Crystal; Symmetry; Theory; ΔHf [eV/atom]
LiRh(SO4)2; C2/m; r²SCAN; -1.46